Computed values

| Crystal | Space group | Functional | Result |
|---|---|---|---|
| Hf3VS4Se4 | P-3m1 | rev-vdW-DF2 | cell volume (12 atoms) 267.0 Å³; volume per atom 22.25 Å³ |
| InAl5N3As3 | P3m1 | DFT (PBE) | volume of the conventional unit cell 203.7 Å³; number of atoms in the cell 12 |
| Ca4CuAg3 | Pmm2 | r2SCAN meta-GGA | unit cell volume (8 atoms) 208.4 Å³ |
| TiSi6C7 | R3m | DFT (PBEsol) | unit cell volume (hexagonal axes, 42 atoms) 448.6 Å³ |
| Sr2RuTiO6 | P4/mmm | DFT (PBE) | unit cell volume 122.8 Å³; number of formula units Z 1 |
| Hf3SiO8 | I-42m | vdW-DF2 | conventional cell volume (24 atoms) 268.8 Å³ |
| Bi2O3 | P4_2/nmc | DFT (PBE) | unit-cell volume 359.8 Å³; number of formula units Z 4; volume per atom 17.99 Å³ |
| UPdIn | P-62m | DFT (PBEsol) | unit cell volume (9 atoms) 187.7 Å³ |
| Zr6ScGa2N3 | C2/m | BEEF-vdW | unit-cell volume (Z = 2) 405.7 Å³; volume per atom 16.90 Å³ |
| LiGaS2 | I-42d | PET-OMat-S (machine-learned potential) | cell volume 327.4 Å³; number of formula units Z 4 |
| Ni3Au2AgGe2 | Amm2 | PET-OMat-S (machine-learned potential) | volume of the conventional unit cell (Z = 2) 240.4 Å³; volume per atom 15.03 Å³ |
| LiBaAs | P-6m2 | r2SCAN+rVV10 | cell volume 80.37 Å³; number of formula units Z 1; volume per atom 26.79 Å³ |
| rock-salt TaC | Fm-3m | vdW-DF3-opt2 | unit-cell volume 88.64 Å³; number of atoms in the cell 8 |
| Y2NiGe6 | Amm2 | r2SCAN meta-GGA | unit cell volume (Z = 2) 344.2 Å³; volume per atom 19.12 Å³ |
| Tl4MnSnF12 | R-3m | r2SCAN meta-GGA | unit cell volume (hexagonal axes) 937.9 Å³; number of formula units Z 3 |
| Y2S3 | Fddd | r2SCAN+rVV10 | volume of the conventional unit cell 2055 Å³; number of atoms in the cell 80 |